Calculated properties

- Rb2AgCl (Cmcm): r2SCAN meta-GGA unit cell volume 619.4 Å³, number of formula units Z 4, volume per atom 38.71 Å³
- Sr$_{2}$HfSnO$_{6}$ (P4/mmm): PET-MAD-S 1.6 (machine-learned potential) unit cell volume (Z = 1) 136.8 Å³
- Cr$_{3}$WSi$_{8}$ (C222): HSE06 hybrid DFT unit cell volume (24 atoms) 286.8 Å³
- InAl$_{2}$NP$_{2}$ (P3m1): vdW-DF-C09 unit cell volume (Z = 1) 113.3 Å³